Q: What does r²SCAN give for monoclinic Ga2ZnSc2 in #12?
A: The average QTAIM atomic volume of Sc is 12.6 Å^3, the average QTAIM atomic volume of Zn is 18.6 Å^3 and the average QTAIM atomic volume of Ga is 24.0 Å^3.

Task: estimate the r²SCAN+U result for triclinic Co3P4O14 in #2.
Answer: calculated minimum direct energy gap 0.91 eV